Q: What does r2SCAN+U give for AgTiO2 [C2/m]?
A: The cell volume per atom is 12 Å^3/atom.